SevenNet-0 (machine-learned potential) predicts that PbIr (P6_3/mmc) has a volume of the unit cell of 86.99 Å³ and a number of atoms in the cell of 4.